{"formula": "La4Ag3Au2", "sg": "P-3m1", "xc": "DFT (r2SCAN)", "nearest-neighbour spacing d(Ag–Ag) [Å]": 2.98, "shortest La–Au bond length [Å]": 3.05, "nearest-neighbour spacing d(La–La) [Å]": 3.13, "shortest La–Ag bond length [Å]": 3.23}
{"formula": "TlAg2CrCl8", "sg": "P2/m", "xc": "r²SCAN+U+rVV10", "shortest Cr–Cl bond length [Å]": 2.35, "shortest Tl–Cl bond length [Å]": 2.52, "shortest Ag–Cl bond length [Å]": 2.63}
{"formula": "Ca2Mg", "sg": "P4/mmm", "xc": "DFT (r2SCAN)", "shortest Ca–Mg bond length [Å]": 3.43, "nearest-neighbour spacing d(Ca–Ca) [Å]": 3.93}
{"formula": "PdInSn", "sg": "Fmmm", "xc": "DFT (r2SCAN)", "nearest-neighbour spacing d(Pd–Pd) [Å]": 2.83, "shortest Pd–Sn bond length [Å]": 2.84, "shortest Pd–In bond length [Å]": 2.87}
{"formula": "Y2PdGa", "sg": "P4/mmm", "xc": "DFT (r2SCAN)", "shortest Y–Pd bond length [Å]": 3.03, "shortest Y–Ga bond length [Å]": 3.10}
{"formula": "Li4AlIrO6", "sg": "C2", "xc": "DFT (r2SCAN)", "shortest Al–O bond length [Å]": 1.90, "shortest Ir–O bond length [Å]": 1.96, "shortest Li–O bond length [Å]": 2.03}
{"formula": "NiSnSb", "sg": "Pmn2_1", "xc": "DFT (r2SCAN)", "shortest Ni–Sb bond length [Å]": 2.53, "shortest Ni–Sn bond length [Å]": 2.58}
{"formula": "Ta3Nb2Au2", "sg": "P-1", "xc": "DFT (r2SCAN)", "nearest-neighbour spacing d(Au–Au) [Å]": 2.79, "nearest-neighbour spacing d(Nb–Nb) [Å]": 2.79, "nearest-neighbour spacing d(Ta–Ta) [Å]": 2.79}
{"formula": "Rb2CdZn2Se4", "sg": "C2/m", "xc": "r²SCAN+rVV10", "shortest Zn–Se bond length [Å]": 2.41, "shortest Cd–Se bond length [Å]": 2.77, "shortest Rb–Se bond length [Å]": 3.49}
{"formula": "La2MgRh4Ga3", "sg": "P-4m2", "xc": "DFT (r2SCAN)", "shortest Rh–Ga bond length [Å]": 2.48, "shortest Mg–Rh bond length [Å]": 2.58, "shortest La–Rh bond length [Å]": 3.25}
{"formula": "CsAg2AsO4", "sg": "I-42m", "xc": "DFT (r2SCAN)", "shortest As–O bond length [Å]": 1.70, "shortest Ag–O bond length [Å]": 2.40, "shortest Cs–O bond length [Å]": 2.97}
{"formula": "Rb3Mn2I2Br5", "sg": "I4/mmm", "xc": "r²SCAN+U+rVV10", "shortest Mn–Br bond length [Å]": 2.68, "shortest Mn–I bond length [Å]": 2.86, "shortest Rb–Br bond length [Å]": 3.58}
{"formula": "Ni3TiSn2(PO4)6", "sg": "R3", "xc": "r²SCAN+U", "shortest P–O bond length [Å]": 1.48, "shortest Ti–O bond length [Å]": 1.84, "shortest Ni–O bond length [Å]": 1.95, "shortest Sn–O bond length [Å]": 2.07}
{"formula": "RbPtOsO6", "sg": "Imma", "xc": "DFT (r2SCAN)", "shortest Os–O bond length [Å]": 1.87, "shortest Pt–O bond length [Å]": 1.96, "shortest Rb–O bond length [Å]": 2.95}
{"formula": "Cr3Ni6Rh2", "sg": "P-1", "xc": "DFT (r2SCAN)", "shortest Cr–Ni bond length [Å]": 2.47, "nearest-neighbour spacing d(Ni–Ni) [Å]": 2.50, "shortest Ni–Rh bond length [Å]": 2.51}
{"formula": "FeNi4Cu3", "sg": "I4/mmm", "xc": "DFT (r2SCAN)", "shortest Fe–Ni bond length [Å]": 2.46, "shortest Ni–Cu bond length [Å]": 2.46}